## La3Si2CO9F3 (Amm2)
GGA-PBEsol results
remark: doubtful: the cell and its end members may not have kept one structure
energy of mixing from LaCO3F and LaSiO3F in the P-62m structure: -2.153 meV/atom